formula	symmetry	case	theory	remark	result	expt.
Nd2MgCu2	P4/mbm	-	r2SCAN meta-GGA	-	Cu quadrupolar coupling constant C_Q (absolute value) 23.7 MHz; highest zero-field quadrupole resonance frequency of the Cu nuclei 12.2 MHz	-
D022 TiAl3	-	(112)-oriented surface, TiAl3 termination above TiAl3	r2SCAN meta-GGA	-	surface energy σ 1.62 J m⁻²	-
IrNiCu4	P4/mmm	-	PBEsol+SOC	-	D(E) averaged from about 0.4 eV below to about 0.4 eV above E_F 0.814 states/eV per atom	-
CaMg2(SO4)3	P6_3/m	-	r2SCAN meta-GGA	-	ab-plane effective electron mass 0.76 mₑ; effective electron mass in the c direction 0.62 mₑ	-
KLaGeS4	P2_1	-	r2SCAN+rVV10 and r2SCAN	-	maximum longitudinal piezoelectric coefficient e_33* 0.77 C/m2; maximum longitudinal piezoelectric strain constant 15.6 pC/N; largest piezoelectric shear constant d 17.8 pC/N; abs(d_h) 10.7 pC/N; max. longitudinal piezo voltage constant g 120 mV m/N; largest electromechanical coupling k_t² 8.8 %	-
La3CuSn3	C2/m	-	r2SCAN meta-GGA	-	intraband plasma frequency 1.52 eV; RMS Fermi velocity 2.43 ×10⁵ m/s; product of resistivity and mean free path 56.6 ×10⁻¹⁶ Ω m²; ω_p,min 1.26 eV; maximum plasma energy ħω_p 1.83 eV; product of bulk resistivity and mean free path (ρ_0λ) along the optimal axis 40.0 ×10⁻¹⁶ Ω m²	-
Zr5AgSn3	P6_3/mcm	point defect Al_Ag, 1 of 4 replaced	r2SCAN+SOC	doubtful: it includes the strain energy of another functional's geometry	substitution energy -0.99 eV	-
TiMo2TaS8	P-6m2	point defect Ta_Mo^{0}, 36-atom cell, chemical potentials of the pure elements	HSE06 hybrid DFT	doubtful: it includes the strain energy of another functional's geometry	ΔE_f -0.86 eV	-
Cs2K2TiO4	I-42m	-	r2SCAN+rVV10	-	effective mass of holes in the a–b plane 7.7 mₑ; hole effective mass along the c axis 6.4 mₑ	-
BaGdCuTe3	Cmcm	-	r2SCAN+rVV10	-	root mean square displacement (RMSD) of Cu along the crystallographic a axis at 298 K 0.147 Å; rms displacement of Cu along the b axis at 298 K 0.135 Å; root-mean-square displacement of copper along the c axis at 298 K 0.138 Å; root mean square displacement (RMSD) of Te along the crystallographic a axis at 298 K 0.099 Å; rms displacement of Te along the b axis at 298 K 0.106 Å; root-mean-square displacement of tellurium along the c axis at 298 K 0.108 Å	-
Fe5Co6In	C2/m	-	r2SCAN meta-GGA	-	magnetization M 2.08 μB per atom	-
Ca2Zn6Ge3	P-62m	-	r2SCAN meta-GGA	-	mean Bader effective charge Q_B of Ca 1.40 e; mean Bader effective charge Q_B of Zn 0.03 e; mean Bader effective charge Q_B of Ge -0.99 e	-
Ti4Co2In5	P2/m	-	r2SCAN meta-GGA	-	intraband plasma frequency 2.58 eV; RMS Fermi velocity 3.45 ×10⁵ m/s; product of resistivity and mean free path 26.8 ×10⁻¹⁶ Ω m²; ω_p,min 1.48 eV; maximum plasma energy ħω_p 3.43 eV; product of bulk resistivity and mean free path (ρ_0λ) along the optimal axis 15.7 ×10⁻¹⁶ Ω m²	-
H4PdO2I2	Pmna	pressure: 2.5 GPa	LDA+U	-	atomic volume 14.4 Å³ per atom	-
P63/mmc C(0001) on Ibam SiS2(100)	-	-	r2SCAN+rVV10 with HSE06 band edges	this method failed a lab check: a barrier's change between two metals on one substrate	φ_Bn 1.20 eV; φ_Bp 2.68 eV	-
Li13P4N10Br3	Fm-3m	-	r2SCAN meta-GGA	has imaginary modes	ε_∞ 3.58; real part of the refractive index 1.89; refractive index anisotropy (Δn) 0.000; reflectance R (hν < E_g) 0.095; α_el 37.8 Å³ per formula unit; highest polar LO phonon frequency 1133 cm-1	-
TiIrRhCu	Pmmm	-	PET-OMAD-S (machine-learned potential)	-	modulus of rigidity (Hill average) 105.8 GPa; Hill-averaged Young's modulus 274.1 GPa; ν (Hill average) 0.295; longitudinal sound velocity v_l (polycrystalline) 5.359 km s⁻¹; transverse wave speed c_T in a polycrystalline solid 2.891 km s⁻¹; Θ_D (elastic) 405.2 K	-
Ba3MgGe2	Ibam	-	r2SCAN with spin–orbit coupling	The undoped crystal's own electrons and holes change the coefficient by 10 μV/K or more up to 10¹⁹ per cm³ at 600 K and up to 10²⁰ at 900 K, and the second set's often at heavier doping and lower temperature too. Those values, of which some even have their sign reversed, hang on the gap, and on giving electrons and holes the same relaxation time. r2SCAN usually makes a gap too narrow. HSE06 gives these bands a gap of 0.46 eV	σ_cc/τ at zero doping and T = 300 K 0.0091 ×10¹⁸ per Ω m s; σ_cc/τ at zero doping and T = 600 K 0.44 ×10¹⁸ per Ω m s; σ_cc/τ at zero doping and T = 900 K 1.9 ×10¹⁸ per Ω m s	-
Sc6Fe2Ga	Immm	-	r2SCAN with spin–orbit coupling	-	spin contribution to the magnetization 0.13 T	-
PtPdNi2	R3m	-	r2SCAN meta-GGA	-	a-axis length 2.690 Å; c-axis length 25.34 Å; mass density 13.14 g cm⁻³; average nearest-neighbor distance ⟨d_NN⟩ 2.610 Å; shortest interatomic distance d_min 2.597 Å	-
Co2Cu3NiAl6	Pm	uniaxial [001] strain of +1.5%	r2SCAN meta-GGA	-	a-axis length 6.524 Å; unit cell dimension b 2.829 Å; c-axis length 8.354 Å; mass density 6.004 g cm⁻³; average nearest-neighbor distance ⟨d_NN⟩ 2.473 Å; minimum distance from Co to its nearest neighbors 2.428 Å	-
Na4BaP2	R-3m	-	r2SCAN+rVV10 shifted to the HSE06 gap	-	calculated energy difference ΔE (absorption onset minus band gap) 0.05 eV; direct absorption onset at α = 10 μm⁻¹ 2.39 eV; α_dir(589 nm) 5.5 per μm; photovoltaic efficiency limit of a 0.5 μm film from direct optical transitions 28.4 %	-
Ni6GeB2	Immm	-	r2SCAN meta-GGA	-	real part of the dielectric function at 633 nm -5.9; imaginary part of the dielectric function at 633 nm 20	-
Sc3Ni2Cu	P4/mmm	-	r2SCAN meta-GGA	-	volume-normalized absorption cross section of a small nanosphere in water (400–700 nm) 23 μm²/μm³; volume-normalized absorption cross section of a small nanosphere in water (700–1350 nm) 8.9 μm²/μm³	-
Y3PdAl3Ge2	P-62m	-	r2SCAN meta-GGA	-	λ at the reflectance dip 530 nm; reflectivity at the bottom of the spectral dip 47 %	-
zinc-blende ZnS	F-43m	-	r2SCAN meta-GGA	-	average linear thermal expansivity at T = 300 K 7.1 10⁻⁶/K; mean coefficient of linear thermal expansion from 300 to 1000 K 8.0 10⁻⁶/K; mean linear CTE at 300 K (full QHA) 7.3 10⁻⁶/K; average Gruneisen parameter at 300 K 0.87; thermal pressure coefficient γ_V at 300 K 1.6 MPa/K; relative volume increase due to zero-point motion 0.53 % of volume	linear thermal expansion coefficient = 6.3 10⁻⁶/K (273 K, multispectral grade), Grüneisen parameter = -0.14 (zincblende, low-temperature limit, from thermal expansion)
Mg2SiTe4	I-42m	-	evGW0@PBEsol	-	calculated smallest direct gap 3.219 eV	-
HoIrSi3	I4mm	(100)-oriented surface	r2SCAN meta-GGA	-	surface energy σ 1.33 J m⁻²	-
Li3Y2PuSe6	C2/m	-	r2SCAN meta-GGA	-	modulus of the Pu atomic spin moment with SO coupling 4.62 Bohr magnetons	-
Sc2FeGeC	P4/mmm	-	r2SCAN meta-GGA	-	Sc 3d partial density of states at the Fermi level per eV per Sc atom 0.34; Fe 3d partial density of states at the Fermi level per eV per Fe atom 0.38; Ge 4s partial density of states at the Fermi level per eV per Ge atom 0.017; Ge 4p partial density of states at the Fermi level per eV per Ge atom 0.21; C 2p partial density of states at the Fermi level per eV per C atom 0.090	-
YAuS2	Pnma	-	r2SCAN meta-GGA	-	conduction-band effective mass 0.87 mₑ	-
CsHfPS5	P-1	-	r2SCAN+rVV10	-	ΔE(VB1–VB2) 0.05 eV	-